DFT results

## orthorhombic ordered BaIn0.5Al0.5 (Amm2)
DFT-r2SCAN results
field gradient Vzz (In): -5.15 ×10²¹ V/m²
field gradient's asymmetry (In): 0.14
quadrupole coupling size (In): 96.2 MHz
highest NQR line (In): 16.0 MHz
field gradient Vzz (Al): -1.79 ×10²¹ V/m²
field gradient's asymmetry (Al): 0.05

## YAu (Cmcm)
DFT-HSE06 results
lowest optical phonon at the zone centre (negative if imaginary): 71.20 cm⁻¹

## BaBi2O4 (C2/m)
DFT-HSE06 results
energy of formation: -1.7 eV/atom

## tetragonal Ba2IrPt3Sb4 (P-4m2)
DFT-r2SCAN results
states at the Fermi level: 0.57 per eV per atom

## triclinic Na(O2)F2 (P-1)
r2SCAN+rVV10 results
net moment: 0.0 μB/atom

## Cs2TeAt6 (Fm-3m)
r2SCAN shifted to the HSE06 gap with spin–orbit coupling results
refractive index at long wavelengths: 3.24
electronic permittivity: 10.5
refractive index at 589 nm: 3.14
onset of direct absorption at 1 per μm: 0.95 eV
calculated onset above band gap: 0.29 eV
onset of direct absorption at 10 per μm: 1.17 eV

## cubic MgCuZn3 (Fm-3m)
DFT-r2SCAN results
volume: 15 Å³/atom

## orthorhombic Ti4VCo3 (Pmmm)
DFT-r2SCAN results
mean Bader basin volume (Ti): 10.6 Å³
mean Bader basin volume (V): 15.6 Å³
mean Bader basin volume (Co): 17.7 Å³

## triclinic Na3V4O12 (P1)
DFT-r2SCAN results
net moment: 0.0 μB/atom

## rhombohedral Y8Ge3Se3S (R-3m)
r2SCAN+rVV10 results
reflectance (450 nm): 34 %
reflectance (550 nm): 35 %
reflectance (633 nm): 38 %
reflectance (650 nm): 37 %

## rhombohedral Ba2LaTaO6 (R-3)
DFT-PBEsol results
lowest optical phonon at the zone centre (negative if imaginary): 31.53 cm⁻¹
mean electronic relative permittivity: 4.734
long-wavelength refractive index (mean over directions): 2.176
birefringence (extraordinary less ordinary index): -0.032

## monoclinic Ti5Te8 (C2/m)
r2SCAN+rVV10 results
bulk over shear modulus: 1.45
longitudinal sound speed: 3.96 km/s
transverse sound speed: 2.37 km/s
mean sound speed: 2.62 km/s
Debye temperature: 265 K
minimum lattice thermal conductivity: 0.56 W/(m K)

## hexagonal Cs3LaTe2O9 (P63/mmc)
DFT-r2SCAN results
electrons per atom (filled shells, Cs 5p): 5.9
band centre from the valence band top (filled shells, Cs 5p): -6.12 eV
electrons per atom (filled shells, La 5d): 1.2
band centre from the valence band top (filled shells, La 5d): -3.02 eV
electrons per atom (filled shells, La 4f): 0.2
band centre from the valence band top (filled shells, La 4f): -1.79 eV

## cubic Y6InBiCO (F-43m)
DFT-HSE06 results
longitudinal speed of sound in a polycrystal: 4.837 km/s
transverse speed of sound in a polycrystal: 2.828 km/s
elastic Debye temperature: 330.1 K

## tetragonal YAgAu2 (P4/mmm), on the lattice of YRhAu2
optB86b-vdW results
density of states within about 0.2 eV of the Fermi level: 0.621 states/eV per atom
mean Fermi velocity: 5.439 10⁵ m/s

## trigonal Ag8Li (P-3m1), -2.25% uniaxial strain along [0001]
DFT (LDA) results
density of states within about 0.2 eV of the Fermi level: 0.276 states/eV per atom